{"compound": "lithium orthoniobate", "space_group": "C2/m", "method": "r²SCAN", "conventional cell volume (Z = 2) [Å³]": 148.6, "volume per atom [Å³]": 9.290}
{"compound": "B2NiS2", "space_group": "P-3m1", "method": "GGA-PBE", "conventional cell volume (Z = 1) [Å³]": 60.35}
{"compound": "CaGe2MgSc", "space_group": "Cmmm", "method": "GGA-PBE", "conventional cell volume (Z = 4) [Å³]": 444.7}
{"compound": "hafnium indium carbide MAX phase", "space_group": "P63/mmc", "method": "r²SCAN", "conventional cell volume (8 atoms) [Å³]": 140.7, "volume per atom [Å³]": 17.59}
{"compound": "ordered Hf0.5Zr0.5N", "space_group": "P-6m2", "method": "GGA-PBE", "conventional cell volume [Å³]": 47.76, "number of atoms in the cell": 4, "volume per atom [Å³]": 11.94}
{"compound": "Li60NbO60Ta11", "space_group": "C2/m", "method": "r²SCAN", "conventional cell volume (264 atoms) [Å³]": 2558, "volume per atom [Å³]": 9.690}
{"compound": "CrFe2Ni", "space_group": "P4mm", "method": "GGA-PBE", "conventional cell volume [Å³]": 45.23, "number of atoms in the cell": 4}
{"compound": "C3N3Ti5W", "space_group": "P4mm", "method": "LDA", "conventional cell volume [Å³]": 113.9, "number of atoms in the cell": 12}